tetragonal Al$_4$Ba (No. 139)
functional: DFT (PBE)
unit cell volume (10 atoms): 237.6 Å³